At the DFT (r2SCAN) level, InGaAl5N7 (R3m) shows an elastic constant C13 of 85.32 GPa, an elastic constant C33 of 436.4 GPa, an elastic constant C44 of 89.30 GPa, a Poisson's ratio (Hill average) of 0.263, a Vickers hardness (empirical estimate) of 16.51 GPa and a longitudinal speed of sound in a polycrystal of 8.793 km/s.
According to DFT (r2SCAN), Y4C7 (P21/c) (temperature: 300 K) has a median speed (heat carriers along the worst direction) of 2.2 km/s and a median lifetime (heat carriers along the worst direction) of 18 ps.
At the hybrid DFT (HSE06) level, the (010) surface of YWB4 (Pbam) (ending in B over B and Y, from the bulk band edges) shows a surface ionization energy of 4.59 eV.
At the DFT (r2SCAN) level, Ti6Ni5Cu (P-1) shows a largest spin moment within a sphere of 0.67 μB.
According to r2SCAN+U shifted to the HSE06 gap, RbGaUCl6 (P-31c) has an onset of direct absorption at 1 per μm of 3.08 eV, a calculated onset above band gap of 0.06 eV, an onset of direct absorption at 10 per μm of 4.92 eV, a direct absorption at 589 nm of 0.00 per μm and an efficiency of an ideal solar cell 0.5 μm thick by direct absorption of 1.7 %.
According to r2SCAN+rVV10, Ce2NI3 (C2/m) has a layer thickness between outermost nuclei of 6.47 Å, a layer spacing in the crystal of 8.91 Å and a shortest contact between layers of 3.97 Å.
According to r2SCAN+SOC, K2(N3)I (P4/mbm) has a r2SCAN gap with the coupling of 4.46 eV.
At the DFT (r2SCAN) level, Zn3Sn (R-3m) shows a resistivity times mean free path, ρλ (in the basal plane) of 7.067 10⁻¹⁶ Ω m² and a resistivity times mean free path, ρλ (along c) of 12.79 10⁻¹⁶ Ω m².
According to DFT (PBEsol), NaRhO2 (R3m) (remark: doubtful) has a lowest optical phonon at the zone centre (negative if imaginary) of 151.7 cm⁻¹.
At the DFT (r2SCAN) level, Ag2Sc2TiS6 (P-31m) (at 300 K) shows a median speed (heat carriers along the worst direction) of 1.9 km/s and a median lifetime (heat carriers along the worst direction) of 0.81 ps.
At the DFT (r2SCAN) level, Sc4GaSiO (Cmcm) shows a resistivity times mean free path along worst axis of 59.4 ×10⁻¹⁶ Ω m² and a spin polarisation of current of 36 %.
At the r2SCAN+rVV10 level, MgZnSe2 (R3m) (at 300 K) shows a lattice thermal conductivity within one 100 nm grain (a) of 8.2 W/(m K), a lattice thermal conductivity within one 100 nm grain (b) of 8.2 W/(m K) and a lattice thermal conductivity within one 100 nm grain (c) of 6.0 W/(m K).
According to DFT (r2SCAN), SrMgIn2Al (I-4m2) has a formation energy of -0.38 eV/atom.
According to r2SCAN with HSE06 band edges, a S-on-Al antisite defect (SAl) in BaAl4S7 (Pmn21) (Wyckoff position 4b at (0.25, 0.18, 0.42), most favourable chemical potential limit for the defect) (remark: further charges may be stable) has a formation energy with Fermi level at valence band top (charge -3) of 8.46 eV.
According to r2SCAN+rVV10, BaCa3Pt (Pmn21) has a states at the Fermi level per eV per atom of its element (Ba 5d) of 1.05, a states at the Fermi level per eV per atom of its element (Ca 3d) of 0.35 and a states at the Fermi level per eV per atom of its element (Pt 5d) of 0.044.
At the DFT (r2SCAN) level, La3Ir7Ge2 (R-3m) shows an electrons per atom (filled shells, La 5d) of 2.2, a band centre from the Fermi level (filled shells, La 5d) of -2.98 eV, an electrons per atom (filled shells, La 4f) of 0.2, a band centre from the Fermi level (filled shells, La 4f) of -2.08 eV, an electrons per atom (filled shells, Ir 5d) of 8.0 and a band centre from the Fermi level (filled shells, Ir 5d) of -2.94 eV.